Ba₂Cd₂As₂O [P6₃/mmc] by r2SCAN+rVV10 => me* (∥ ab) 0.060 m_0, electron effective mass along c 0.22 m_0
AgIBr [P1̄] by r2SCAN+rVV10 => me* at 3° from [111̄] 0.19 m_0, me* (18° from [100]) 1.6 m_0, electron effective mass at 25° from the normal to the ac plane 2.0 m_0
Rb₃CuCd₂F₉ [C2/m] by DFT-r2SCAN => conduction-band effective mass along b 4.0 m_0, me* at 18° from [101] 8.1 m_0
Ba7Nb4MoO20 [P3m1] by DFT-r2SCAN => me* (∥ ab) 16 m_0
VMoTe₄ [P6̄m2] by r2SCAN+rVV10 => me* (∥ ab) 0.94 m_0
K₂TeSe₄ [C2/m] by r2SCAN+rVV10 => me* at 22° from [101] 0.15 m_0, me* at 18° from [101̄] 2.0 m_0, conduction-band effective mass along b 2.6 m_0
SrMn(PO₄)₂ [C2/m] by r2SCAN+U => conduction-band effective mass along b 10 m_0, me* (41° from [100]) 16 m_0
Na2PdO3 [C2/m] by DFT-r2SCAN => conduction-band effective mass along b 1.3 m_0, me* at 13° from [101] 1.4 m_0, me* at 15° from [101̄] 3.2 m_0
RbNaHfS₃ [C2/c] by r2SCAN+rVV10 => me* at 4° from [101̄] 0.73 m_0, me* at 2° from [101] 2.2 m_0, conduction-band effective mass along b 2.8 m_0
K₃BiAs₆Se₁₂ [P3̄] by r2SCAN+rVV10 => me* (∥ ab) 0.37 m_0, electron effective mass along c 1.4 m_0
CuClF [Pmmn] by r2SCAN+rVV10 => electron effective mass along [100] 11 m_0, electron effective mass along c 23 m_0, conduction-band effective mass along b 32 m_0
NaC₃O₃ [Fddd] by DFT-r2SCAN => electron effective mass along c 1.8 m_0, electron effective mass along [100] 2.4 m_0, conduction-band effective mass along b 3.4 m_0
Ag₂NbV₂S₆ [P1̄] by DFT-r2SCAN => me* at 20° from [110] 1.9 m_0, me* at 25° from [11̄0] 2.3 m_0, me* at 12° from [11̄1̄] 4.2 m_0
CaCu₂GeS₄ [I4̄2m] by DFT-r2SCAN => me* (∥ ab) 0.66 m_0, electron effective mass along c 0.61 m_0
TmOI [P4/nmm] by r2SCAN+rVV10 => me* (∥ ab) 2.0 m_0, electron effective mass along c 2.0 m_0
Rb₃NbPo₂Se₂ [Fmm2] by r2SCAN+rVV10 => conduction-band effective mass along b 0.66 m_0, electron effective mass along [100] 1.3 m_0, electron effective mass along c 1.9 m_0
Sr₂RhRuO₈ [P1] by DFT-r2SCAN => me* at 5° from [110] 1.8 m_0, me* at 13° from [11̄0] 3.6 m_0
C₂₄H₁₀N₂Na₂O₁₈Zn₄ [C2/m] by r2SCAN+rVV10 => electron mass in a direction 14° away from the perpendicular to the b–c plane 7.4 m_0, electron effective mass me* at 14° from c 29 m_0
RbTlCdBr₄ [P2₁/m] by r2SCAN+rVV10 => electron effective mass me* at 5° from c 0.82 m_0, conduction-band effective mass along b 0.86 m_0, electron mass in a direction 5° away from the perpendicular to the b–c plane 3.5 m_0
TiI₂Cl [Amm2] by r2SCAN+U+rVV10 => electron effective mass along [100] 3.2 m_0, conduction-band effective mass along b 24 m_0, electron effective mass along c 36 m_0
La₃ONSe₂ [C2/m] by DFT-r2SCAN => conduction-band effective mass along b 0.48 m_0, me* at 16° from [101] 1.6 m_0, me* at 10° from [101̄] 2.2 m_0
ZnH₄C₄O₄ [C2/c] by DFT-r2SCAN => me* (23° from [100]) 3.3 m_0, conduction-band effective mass along b 3.8 m_0, [101]-direction electron mass 9.1 m_0
C22H24S2 [P-1] by r2SCAN+rVV10 => me* (13° from [100]) 4.5 m_0, electron effective mass at 14° from the normal to the ac plane 10 m_0, effective mass of electrons at an angle of 7° to the normal of the ab plane 39 m_0
Ga₃O₃N [P1] by DFT-r2SCAN => me* at 8° from [11̄1̄] 0.27 m_0, electron mass transverse to that direction 0.28 m_0